Simulation summary

With r²SCAN with HSE06 band edges, we obtain for C on N's site in baddeleyite-type NbON (P21/c) (remark: further charges may be stable) a transition level above valence band (+3/-1) of 1.35 eV and a transition level below conduction band (+3/-1) of 1.41 eV.

Calculations on Li(Zn) in trigonal CaZn2As2 (calcium zinc arsenide) (P-3m1) with r²SCAN with HSE06 band edges yield a transition level above valence band (0/-1) of 0.01 eV and a transition level below conduction band (0/-1) of 1.27 eV.

With r²SCAN+rVV10 with HSE06 band edges, we obtain for Sr(Ag) in monoclinic AgCuGa2Te2Se2 (C2) a transition level above valence band (+1/0) of 1.18 eV and a transition level below conduction band (+1/0) of 0.01 eV.

Calculations on H(i) in orthorhombic La2S3 (lanthanum sulfide) (Pnma) with hybrid DFT (HSE06) yield a transition level above valence band (+1/-1) of 1.48 eV and a transition level below conduction band (+1/-1) of 0.25 eV.

With r²SCAN with HSE06 band edges, we obtain for Te on K's site in K2TeO3 (P-3) (site 1b at 0 0 0.5) a transition level above valence band (-2/-3) of 4.17 eV and a transition level below conduction band (-2/-3) of 0.59 eV.

With hybrid DFT (HSE06), we obtain for interstitial Cu in trigonal Se (P3121) a transition level above valence band (+1/0) of 1.06 eV, a transition level below conduction band (+1/0) of 0.51 eV, a transition level above valence band (0/-1) of 1.29 eV and a transition level below conduction band (0/-1) of 0.28 eV.

Calculations on Va(Ca) in cubic ordered Sr0.25Ca0.75O (Pm-3m) with hybrid DFT (HSE06) (remark: further charges may be stable) yield a transition level above valence band (+2/-1) of 0.43 eV, a transition level below conduction band (+2/-1) of 4.59 eV, a transition level above valence band (-1/-2) of 0.68 eV and a transition level below conduction band (-1/-2) of 4.34 eV.

Calculations on interstitial W in monoclinic WO3 (P21/c) with hybrid DFT (HSE06) yield a transition level above valence band (+6/+3) of 2.75 eV and a transition level below conduction band (+6/+3) of 0.15 eV.

With hybrid DFT (HSE06), we obtain for C(P) in monoclinic YP5 (yttrium phosphide) (P21/m) (4f position, fractional coordinates 0.38, 0.59, 0.05) a transition level above valence band (+1/0) of 0.27 eV, a transition level below conduction band (+1/0) of 0.43 eV, a transition level above valence band (0/-1) of 0.32 eV and a transition level below conduction band (0/-1) of 0.39 eV.

With DD-RSH-CAM, we obtain for Cu(i) in rhombohedral Te (R-3) a transition level above valence band (+1/-1) of 0.47 eV and a transition level below conduction band (+1/-1) of 0.23 eV.

Calculations on W(Ta) in ferroelectric LiTaO3 (R3c) with hybrid DFT (HSE06) yield a transition level above valence band (+1/0) of 4.04 eV, a transition level below conduction band (+1/0) of 1.36 eV, a transition level above valence band (0/-1) of 4.35 eV, a transition level below conduction band (0/-1) of 1.06 eV, a transition level above valence band (-1/-2) of 4.69 eV and a transition level below conduction band (-1/-2) of 0.71 eV.

Calculations on P(C) in trigonal Cs2PtC2 (cesium platinum carbide) (P-3m1) with DD-RSH-CAM yield a transition level above valence band (+1/0) of 1.46 eV, a transition level below conduction band (+1/0) of 1.09 eV, a transition level above valence band (0/-1) of 2.34 eV and a transition level below conduction band (0/-1) of 0.21 eV.

Calculations on Li(Ca) in monoclinic CaMg3GeN4 (Cm) with DD-RSH-CAM (remark: further charges may be stable) yield a transition level above valence band (0/-1) of 0.94 eV and a transition level below conduction band (0/-1) of 1.96 eV.

With hybrid DFT (HSE06), we obtain for Va(Nb) in rhombohedral HfNb3O6 (hafnium niobium oxide) (R-3) (remark: further charges may be stable) a transition level above valence band (-2/-3) of 1.85 eV and a transition level below conduction band (-2/-3) of 0.15 eV.

With r²SCAN+rVV10 with HSE06 band edges, we obtain for La on Sr's site in SrCaTeSe (R3m) a transition level above valence band (+1/0) of 2.37 eV and a transition level below conduction band (+1/0) of 0.04 eV.

Calculations on interstitial Ag in amorphous ZrSiO4 (mean over sites) with DFT (r2SCAN) (remark: the same calculation in HSE06 failed its lab check; a learned potential made the glass) yield a transition level above valence band (+2/+1) of 0.05 eV, a transition level above valence band (+1/0) of 3.78 eV, a transition level above valence band (0/-1) of 3.70 eV and a transition level above valence band (+1/-1) of 3.74 eV.

With hybrid DFT (HSE06), we obtain for Sr(i) in orthorhombic ordered Sr0.5Ca1.5Ge (Pmc21) (remark: further charges may be stable) a transition level above valence band (+2/+1) of 0.79 eV, a transition level below conduction band (+2/+1) of 0.03 eV, a transition level above valence band (+1/0) of 0.82 eV and a transition level below conduction band (+1/0) of 0.00 eV.

Calculations on interstitial H in CuAu-ordered CuInS2 (P-4m2) with r²SCAN with HSE06 band edges yield a transition level above valence band (+1/0) of 1.11 eV, a transition level below conduction band (+1/0) of 0.01 eV, a transition level above valence band (0/-1) of 1.12 eV and a transition level below conduction band (0/-1) of 0.00 eV.

Calculations on C(As) in monoclinic Sr3Si2As4 (C2/c) (8f (0.25, 0.2, 0.28)) with r²SCAN+rVV10 with HSE06 band edges (remark: further charges may be stable) yield a transition level above valence band (0/-1) of 0.43 eV and a transition level below conduction band (0/-1) of 1.06 eV.

With r²SCAN with HSE06 band edges, we obtain for Ho incorporated on the Cu sublattice in CuMg2GaSe4 (I-42m) (remark: further charges may be stable; 4f levels left out) a transition level above valence band (+2/0) of 1.73 eV and a transition level below conduction band (+2/0) of 0.48 eV.

Calculations on Al(Mg) in tetragonal ordered Mg0.5Hg0.25Cd0.25S (I-42m) with r²SCAN with HSE06 band edges yield a transition level above valence band (+1/0) of 2.55 eV and a transition level below conduction band (+1/0) of 0.04 eV.

With r²SCAN with HSE06 band edges, we obtain for Ga(Sn) in cubic SnS2 (tin sulfide) (Fd-3m) a transition level above valence band (+1/0) of 0.57 eV, a transition level below conduction band (+1/0) of 1.50 eV, a transition level above valence band (0/-1) of 0.67 eV and a transition level below conduction band (0/-1) of 1.41 eV.

Calculations on F(O) in orthorhombic ZrO2 (zirconium oxide) (Pca21) (4a site at (0.13, 0.43, 0.36)) with hybrid DFT (HSE06) (remark: further charges may be stable) yield a transition level above valence band (+1/0) of 5.14 eV and a transition level below conduction band (+1/0) of 0.36 eV.

With hybrid DFT (HSE06), we obtain for Fe(Si) in non-crystalline silicon-nitrogen-oxygen (40 at.% Si, 40 at.% N and 20 at.% O) (mean across sites) (remark: this method failed its lab check in oxides; a learned potential made the glass; the carrier often lies away from the defect) a transition level above valence band (+1/0) of 0.13 eV and a transition level below conduction band (+1/0) of 4.55 eV.

Calculations on interstitial Zn in ZnBr2 (I41/acd) with r²SCAN+rVV10 with HSE06 band edges (remark: further charges may be stable) yield a transition level above valence band (+2/+1) of 2.37 eV, a transition level below conduction band (+2/+1) of 2.14 eV, a transition level above valence band (+1/0) of 2.60 eV and a transition level below conduction band (+1/0) of 1.91 eV.

Calculations on C(O) in monoclinic LiPrO2 (lithium praseodymium oxide) (P21/c) (site multiplicity 4, Wyckoff letter e, coordinates 0.41 0.24 0.98) with hybrid DFT (HSE06) (remark: further charges may be stable; 4f levels left out) yield a transition level above valence band (0/-1) of 2.70 eV, a transition level below conduction band (0/-1) of 2.26 eV, a transition level above valence band (-1/-2) of 3.34 eV and a transition level below conduction band (-1/-2) of 1.61 eV.

Calculations on Ni(Li) in tetragonal LiAlTe2 (lithium aluminum telluride) (I-42d) with hybrid DFT (HSE06) yield a transition level above valence band (+1/0) of 0.77 eV, a transition level below conduction band (+1/0) of 2.31 eV, a transition level above valence band (0/-1) of 2.97 eV and a transition level below conduction band (0/-1) of 0.11 eV.

Calculations on Mg(In) in cubic YInF6 (yttrium indium fluoride) (Fm-3m) with hybrid DFT (HSE06) (remark: further charges may be stable) yield a transition level above valence band (0/-1) of 1.26 eV and a transition level below conduction band (0/-1) of 7.04 eV.

Calculations on Va(F) in orthorhombic ZnWO3F2 (Cmcm) with r²SCAN with HSE06 band edges (remark: further charges may be stable) yield a transition level above valence band (+1/0) of 4.43 eV and a transition level below conduction band (+1/0) of 0.61 eV.

Calculations on Va(N) in tetragonal MgGa2GeN4 (I-42m) with DD-RSH-CAM yield a transition level above valence band (0/-1) of 3.77 eV and a transition level below conduction band (0/-1) of 0.17 eV.

Calculations on Te(Ga) in non-crystalline indium-gallium-zinc-oxygen (14.3 at.% In, 14.3 at.% Ga, 14.3 at.% Zn and 57.1 at.% O) (mean across sites) with hybrid DFT (HSE06) (remark: this method failed its lab check; a learned potential made the glass; only 3 of 6 sites gave a value; often metastable) yield a transition level above valence band (+1/0) of 3.70 eV and a transition level below conduction band (+1/0) of -0.95 eV.

Calculations on Ba on Cs's site in Cs2RbInP2 (Ibam) with hybrid DFT (HSE06) yield a transition level above valence band (+1/0) of 1.53 eV and a transition level below conduction band (+1/0) of 0.03 eV.